Calculated properties

## Pt₃Nb in No. 11
r2SCAN results
shortest Pt nearest-neighbour distance: 2.732 Å
maximum distance from Pt to its first-shell neighbors: 2.869 Å